DFT results

Formula	Symmetry	Method	Remark	Result
wurtzite-stannite CZGS	Pmn21	PBE	-	unit cell volume 305.9 Å³; number of atoms in the cell 16
monoclinic Co2PtAl4 intermetallic	Cm	PBEsol	-	volume of the unit cell (Z = 2) 181.4 Å³
orthorhombic CoMnF2Cl2	Cmmm	LDA	-	unit cell volume (Z = 2) 171.7 Å³
CaSiF6	R-3	HSE06+D3	-	unit-cell volume (hexagonal axes) 317.5 Å³; number of atoms in the cell 24; volume per atom 13.23 Å³
CuAu-ordered CuInTe2	-	SevenNet-l3i5 (machine-learned potential)	-	conventional cell volume 125.1 Å³; number of formula units Z 1; volume per atom 31.28 Å³
V2O5	P1	r²SCAN+rVV10	-	unit cell volume (Z = 1) 92.12 Å³; volume per atom 13.16 Å³
Mg2Tl	P-62m	r2SCAN	-	unit-cell volume (9 atoms) 207.2 Å³
rhombohedral scandium yttrium nitride Sc5Y3N8	R-3m	PBEsol	-	unit cell volume (hexagonal axes) 590.9 Å³; number of formula units Z 3; volume per atom 12.31 Å³
orthorhombic vanadium chromium nitride V2CrN3	Immm	PBE	doubtful	volume of the conventional unit cell (12 atoms) 105.9 Å³; volume per atom 8.821 Å³
orthorhombic PdCu3 intermetallic	Pmm2	PET-MAD-S 1.6 (machine-learned potential)	-	volume of the unit cell (4 atoms) 49.78 Å³
triclinic In2SiO3	P1	r2SCAN	-	unit cell volume 1164 Å³; number of formula units Z 12
hexagonal YGa2 intermetallic	P6/mmm	r²SCAN+rVV10	-	unit-cell volume 61.83 Å³; number of atoms in the cell 3; volume per atom 20.61 Å³
FeNi3Si8	Cmmm	PBEsol	-	volume of the unit cell 306.4 Å³; number of formula units Z 2; volume per atom 12.76 Å³
orthorhombic manganese zirconium nitride MnZr23N12	Pmm2	r2SCAN	-	conventional cell volume 575.3 Å³; number of atoms in the cell 36
Sn2Zn2S3Se	P3m1	HSE06	-	cell volume V 221.6 Å³; number of formula units Z 1
triclinic ordered CaAs0.25P2.75	P1	r2SCAN	-	unit cell volume 359.0 Å³; number of atoms in the cell 16